1. CaNb2O4 (Pbcm): PBE0 volume of the unit cell 349.2 Å³, number of formula units Z 4
2. GaSSi (R3̄m): rev-vdW-DF2 volume of the unit cell (hexagonal axes, Z = 6) 390.0 Å³
3. GeP₄Rb₄S₁₂ (C2/c): revTPSS volume of the unit cell 2502 Å³, number of atoms in the cell 84
4. SSe₂TeZn₄ (P3m1): PET-OMAD-S (machine-learned potential) volume of the unit cell (24 atoms) 550.2 Å³, volume per atom 22.92 Å³
5. BaGeF6 (R-3m): r²SCAN volume of the unit cell (hexagonal axes) 332.6 Å³, number of atoms in the cell 24
6. delta-tungsten mononitride (P6̄m2): PBE volume of the unit cell (2 atoms) 20.67 Å³
7. ZrV2O7 (Pa-3): HSE06 volume of the unit cell 702.4 Å³, number of formula units Z 4
8. RbTlW₂O₈ (rubidium thallium tungsten oxide) (C2/c): r2SCANh volume of the unit cell 639.4 Å³, number of formula units Z 4
9. CPb₃ (P4̄m2): PBEsol volume of the unit cell 107.5 Å³, number of atoms in the cell 4
10. CoGe₂NiSi₂ (R3m): PBEsol volume of the unit cell (hexagonal axes) 247.0 Å³, number of formula units Z 3
11. CdBiP (cadmium bismuth phosphide) (C2): r²SCAN volume of the unit cell (12 atoms) 337.1 Å³
12. HfNbN₂ (hafnium niobium nitride) (P4/mmm): SevenNet-l3i5 (machine-learned potential) volume of the unit cell 45.33 Å³, number of atoms in the cell 4